{"compound": "4H-carborundum", "system": "F–Si defect pair (Fᵢ–Si_C)", "method": "r²SCAN", "metastable transition level above valence band (+3/+2) [eV]": 0.54, "metastable transition level above valence band (+2/+1) [eV]": -0.13, "metastable transition level above valence band (+1/0) [eV]": 1.40, "metastable transition level above valence band (0/-1) [eV]": 0.88}
{"compound": "Ca7NbSi2N9", "space_group": "P21/m", "system": "(010) surface, ending in Ca over 2 Ca, from the bulk band edges", "method": "HSE06", "surface ionization energy [eV]": 3.1}
{"compound": "ZnMnTeO6", "space_group": "P-31c", "method": "r2SCAN+U", "mean Bader charge (Zn) [e]": 1.47, "mean Bader charge (Mn) [e]": 2.02, "mean Bader charge (Te) [e]": 3.42, "mean Bader charge (O) [e]": -1.15}
{"compound": "La₂FeRuSi₂", "space_group": "P4̄m2", "method": "r²SCAN", "density [g/cm³]": 6.52}
{"compound": "Pr₃Au₃Sb₄", "space_group": "I4̄3d", "method": "r2SCAN+rVV10", "highest phonon frequency [cm-1]": 161, "mean phonon frequency [cm-1]": 104, "Debye temperature of the mean phonon frequency [K]": 200, "widest phonon gap [cm-1]": 6, "zero point energy [meV/atom]": 19.4, "isochoric specific heat at 298 K [J/(g K)]": 0.162}
{"compound": "Rb5Au2OCl", "space_group": "Immm", "method": "r2SCAN+rVV10", "electron density of states mass [m_e]": 1.8, "effective density of conduction states at 300 K [per cm³]": 6.3e+19, "distance to the next conduction band [eV]": 0.03, "hole mass [m_e]": 1.3, "hole density of states mass [m_e]": 6.9, "effective density of valence states at 300 K [per cm³]": 4.5e+20}
{"compound": "V6AuAl", "space_group": "Pm-3", "method": "r²SCAN", "calculated band gap with spin-orbit coupling [eV]": 0.00}
{"compound": "Pd2RhGe", "space_group": "Fmmm", "method": "r²SCAN", "mean Bader basin volume (Pd) [Å³]": 15.3, "mean Bader basin volume (Rh) [Å³]": 15.2, "mean Bader basin volume (Ge) [Å³]": 12.4}
{"compound": "Am₄Zr₃O₁₂", "space_group": "P1̄", "method": "r²SCAN", "mean Bader charge (Am) [e]": 2.08, "mean Bader charge (Zr) [e]": 2.64, "mean Bader charge (O) [e]": -1.35}
{"compound": "HfRhBi", "space_group": "F4̄3m", "method": "r²SCAN", "mean on site force constant (Hf) [N/m]": 164, "mean on site force constant (Rh) [N/m]": 175, "mean on site force constant (Bi) [N/m]": 180}
{"compound": "Ag₁₆In₁₅OsTe₂₄Se₈", "space_group": "P1", "method": "r2SCAN+rVV10", "volume [Å³/atom]": 32}
{"compound": "La₃Zn₂As₆", "space_group": "C2/m", "method": "r²SCAN", "mean Bader charge (La) [e]": 1.63, "mean Bader charge (Zn) [e]": 0.44, "mean Bader charge (As) [e]": -0.96}
{"compound": "YBiOS₂", "space_group": "Ima2", "method": "r²SCAN", "electron effective mass [m_e]": 0.26}
{"compound": "BaRhPdSi₂", "space_group": "I4̄m2", "method": "r²SCAN", "nearest neighbours (Pd–Si) [Å]": 2.39, "nearest neighbours (Rh–Si) [Å]": 2.39, "nearest neighbours (Ba–Si) [Å]": 3.49}
{"compound": "YNbC₂", "space_group": "Pnma", "method": "r²SCAN", "absorption of a small sphere in water (400 to 700 nm) [μm²/μm³]": 15, "absorption of a small sphere in water (700 to 1350 nm) [μm²/μm³]": 5.8}
{"compound": "Ba2La3Si7", "space_group": "P-62m", "method": "r²SCAN", "reflectance (450 nm) [%]": 42, "reflectance (550 nm) [%]": 48, "reflectance (633 nm) [%]": 50, "reflectance (650 nm) [%]": 50}
{"compound": "MgCd₂S₃", "space_group": "Imm2", "system": "N-on-S substitution, site 2b at 0 0.5 0.27", "method": "r2SCAN with HSE06 band edges", "remark": "further charges may be stable", "transition level above valence band (+3/+2) [eV]": 0.07, "transition level below conduction band (+3/+2) [eV]": 2.70, "transition level above valence band (0/-1) [eV]": 0.88, "transition level below conduction band (0/-1) [eV]": 1.90}
{"compound": "C15H17N3O4", "space_group": "P-1", "method": "r2SCAN+rVV10", "volume [Å³/atom]": 9}
{"compound": "ordered Sn₀.₈Ge₀.₂ (101) surface", "space_group": "Imma", "method": "r²SCAN", "work function [eV]": 4.6}
{"compound": "BiB3O6", "space_group": "Pca21", "system": "at 300 K", "method": "r²SCAN", "lattice thermal conductivity within one 100 nm grain (a) [W/(m K)]": 2.6, "lattice thermal conductivity within one 100 nm grain (b) [W/(m K)]": 4.1, "lattice thermal conductivity within one 100 nm grain (c) [W/(m K)]": 5.6}
{"compound": "Cs3K2AgSb2", "space_group": "R-3m", "method": "PET-OMAD-S (machine-learned potential)", "elastic constant C44 [GPa]": 5.75, "Poisson's ratio (Hill average)": 0.258, "longitudinal speed of sound in a polycrystal [km/s]": 2.425, "transverse speed of sound in a polycrystal [km/s]": 1.385, "elastic Debye temperature [K]": 134.1}
{"compound": "Ba2LaNbO6", "space_group": "C2/m", "system": "Y on Ba's site", "method": "r2SCAN with HSE06 band edges", "remark": "further charges may be stable", "zero phonon line (hole capture at charge 0) [eV]": 4.01, "relaxation energy (hole capture at charge 0) [eV]": 0.93, "mean phonon energy (hole capture at charge 0) [meV]": 73, "lower bound on the Huang Rhys factor (hole capture at charge 0)": 12.8, "classical barrier to nonradiative capture (hole capture at charge 0) [eV]": 2.55, "emission peak if radiative (hole capture at charge 0) [eV]": 3.08}
{"compound": "C₁₃H₁₂F₃NO₂", "space_group": "P2₁", "method": "r2SCAN+rVV10", "calculated band gap [eV]": 3.6}
{"compound": "CsAu₂AsS₄", "space_group": "I222", "method": "r2SCAN+rVV10", "energy above hull [meV/atom]": 40, "cohesive energy [eV/atom]": 3.39, "density [g/cm³]": 5.43, "formation energy with spin-orbit coupling [eV/atom]": -0.410}